[rev-vdW-DF2] Ni₃Ta [No. 221]: unit cell volume (4 atoms) = 49.07 Å³
[MACE-MPA-0 (machine-learned potential)] Al₅Sb₃As₂ [No. 8]: unit cell volume (20 atoms) = 540.3 Å³
[revPBE] InSn [No. 12]: cell volume V (Z = 2) = 116.6 Å³
[PBE0] Ba₅B₃O₉Br [No. 20]: volume of the unit cell (72 atoms) = 1261 Å³, volume per atom = 17.52 Å³
[PET-OMat-S (machine-learned potential)] Fe3Ir13 [Amm2]: cell volume = 449.5 Å³, number of formula units Z = 2
[PET-OMat-S (machine-learned potential)] Ga₂InP₂As [No. 119]: unit-cell volume = 283.7 Å³, number of atoms in the cell = 12, volume per atom = 23.64 Å³
[MS-PBEl] LaInGeN2O2 [P3m1]: unit cell volume (7 atoms) = 115.8 Å³, volume per atom = 16.54 Å³
[r²SCAN+SOC] ZnAu₂SiS₄ [No. 121]: unit cell volume (Z = 2) = 325.4 Å³